First-principles data

crystal	space group	theory	remark	result
PbIn2Cl6	#146	PET-MAD-S 1.6 (machine-learned potential)	-	conventional cell volume (hexagonal axes) 784.8 Å³; number of atoms in the cell 27
Pd17La3Sr4	#215	DFT (r2SCAN)	-	volume of the unit cell (24 atoms) 472.1 Å³
LuYBa2O5	#1	MACE-MPA-0 (machine-learned potential)	-	cell volume (Z = 2) 336.3 Å³
Zn7S3Te2Se2	#44	DFT (r2SCAN)	-	volume of the conventional unit cell 638.9 Å³; number of atoms in the cell 28
Hf2AlScAg2Se8	#17	hybrid DFT (HSE06)	-	cell volume V (28 atoms) 688.8 Å³
HgLi2GeO4	#121	r2SCANh	-	unit cell volume 186.2 Å³; number of atoms in the cell 16; volume per atom 11.64 Å³
fluorite-type lutetium dihydride	#225	DFT (PBE)	-	unit cell volume 125.9 Å³; number of atoms in the cell 12
ZnCu2SiTe4	#82	PET-OMat-S (machine-learned potential)	-	unit cell volume 435.9 Å³; number of formula units Z 2
C11H8BrNO3	#2	r2SCAN+rVV10	-	unit cell volume 509.8 Å³; number of atoms in the cell 48
SnRh4Hf2Mg	#166	DFT (r2SCAN)	-	unit cell volume (hexagonal axes) 392.6 Å³; number of atoms in the cell 24; volume per atom 16.36 Å³
zinc-blende indium phosphide	#216	PET-MAD-S 1.6+D3(BJ) (machine-learned potential)	-	volume of the conventional unit cell 202.9 Å³; number of atoms in the cell 8
γ-TaNO	-	DFT (r2SCAN)	-	volume of the unit cell (Z = 8) 322.7 Å³
Co4La2Sb3As	#38	SevenNet-0 (machine-learned potential)	-	unit cell volume 397.8 Å³; number of formula units Z 2
phosphorus triiodide (PI3)	#148	rev-vdW-DF2	-	unit cell volume (hexagonal axes) 883.2 Å³; number of formula units Z 6; volume per atom 36.80 Å³
HfSiC2	#156	revPBE	-	unit cell volume 54.27 Å³; number of atoms in the cell 4
ZnHgBeTe3	#44	DFT (r2SCAN)	-	unit cell volume (12 atoms) 343.4 Å³
bismuth phosphate (BiPO4)	#63	r2SCAN+D3(BJ)	-	volume of the unit cell 317.7 Å³; number of atoms in the cell 24; volume per atom 13.24 Å³
V2Cs2Br5Cl	#38	hybrid DFT (HSE06)	not the ground state	cell volume 663.1 Å³; number of formula units Z 2; volume per atom 33.15 Å³
cubic perovskite SrFeO3	Pm-3m	DFT (PBE)	-	volume of the unit cell 57.07 Å³; number of formula units Z 1
ZnAu2Pt	#119	r2SCAN+rVV10	-	cell volume V (Z = 2) 126.8 Å³
tantalum digermanide (TaGe2)	#70	PET-OMAD-S (machine-learned potential)	-	cell volume V 846.2 Å³; number of atoms in the cell 48; volume per atom 17.63 Å³
CoY2As	#38	DFT (r2SCAN)	-	conventional cell volume (Z = 2) 173.2 Å³
Al3Ag	#123	EAM (force field)	-	volume of the conventional unit cell (Z = 1) 66.60 Å³
ZnScMg	#129	r2SCAN+rVV10	-	unit-cell volume 117.7 Å³; number of atoms in the cell 6; volume per atom 19.62 Å³